Mg$_2$P$_2$Se$_6$ [No. 148] was studied in r2SCAN+rVV10, where its elastic constant (C15) equals 3.0 GPa.
Ni$_3$RhZr$_4$ [No. 25] was studied in DFT-r2SCAN, where its elastic constant (C44) equals 70.0 GPa, its elastic constant (C55) equals 7.9 GPa and its elastic constant (C66) equals 67.3 GPa.
YMg5Au2 [Immm] was studied in DFT-r2SCAN, where its elastic constant (C11) equals 60.8 GPa, its elastic constant (C12) equals 48.4 GPa, its elastic constant (C13) equals 62.2 GPa, its elastic constant (C22) equals 106 GPa, its elastic constant (C23) equals 35.6 GPa and its elastic constant (C33) equals 104 GPa.
Within DFT-r2SCAN, Ge$_3$PtY$_3$ [No. 12] is found to have an elastic constant (C44) of 69.6 GPa, an elastic constant (C55) of 47.3 GPa, an elastic constant (C66) of 60.6 GPa, an elastic constant (C15) of 0.7 GPa, an elastic constant (C25) of 7.3 GPa and an elastic constant (C35) of 6.7 GPa.
Within DFT-r2SCAN, cotunnite-type SrH2 [Pnma] is found to have an elastic constant (C11) of 70.1 GPa, an elastic constant (C12) of 17.1 GPa, an elastic constant (C13) of 19.6 GPa, an elastic constant (C22) of 78.4 GPa, an elastic constant (C23) of 27.1 GPa and an elastic constant (C33) of 80.2 GPa.
AgBaF$_6$Pd [No. 1] was studied in DFT-r2SCAN, where its elastic constant (C24) equals 5.4 GPa, its elastic constant (C25) equals 5.0 GPa, its elastic constant (C26) equals -1.1 GPa, its elastic constant (C34) equals 3.5 GPa, its elastic constant (C35) equals 1.2 GPa and its elastic constant (C36) equals 0.7 GPa.
Ga$_6$Mg$_2$Pt [No. 12] was studied in DFT-r2SCAN, where its elastic constant (C11) equals 92.6 GPa, its elastic constant (C12) equals 88.5 GPa, its elastic constant (C13) equals 60.4 GPa, its elastic constant (C22) equals 96.1 GPa, its elastic constant (C23) equals 57.7 GPa and its elastic constant (C33) equals 153 GPa.
C$_4$H$_{20}$MnN$_2$O$_{10}$S$_2$ [No. 2] was studied in r2SCAN+U+rVV10, where its elastic constant (C44) equals 7.9 GPa, its elastic constant (C55) equals 17.5 GPa, its elastic constant (C66) equals 18.1 GPa, its elastic constant (C14) equals -6.4 GPa, its elastic constant (C15) equals -8.2 GPa and its elastic constant (C16) equals 5.9 GPa.